Calculated properties

CuPrS2 in P21/c
functional: r²SCAN+rVV10
unit-cell volume: 320.2 Å³
number of atoms in the cell: 16
volume per atom: 20.01 Å³